Simulation summary

r2SCAN0 predicts that Sn2P2S6 (space group Pc) (remark: it relaxed far from the starting structure) has a theoretical band gap of 3.76 eV.
r2SCAN predicts that monoclinic Al₂Ni₄Y₂La (space group C2/m) has a superconducting gap of 0.048 meV, a London penetration depth of 75 nm, a coherence length of 980 nm, a Sommerfeld coefficient with phonon enhancement of 21 mJ/(K² mol of formula units), a states of both spins at Fermi level of 0.70 per eV per atom and a plasma energy of 3.1 eV.
HSE06 predicts that Cu2ZnSiSe4 (space group I-42m) has a theoretical band gap of 1.57 eV. As measured, Cu2ZnSiSe4 (orthorhombic, wurtzite-derived, Pmn21) has a band gap of 2.2 eV.
r2SCAN gives tetragonal InNi₂FeN (space group P4/mmm) a site moments (Fe) of 2.22 μB, a site moments (In) of -0.05 μB and a site moments (N) of 0.04 μB.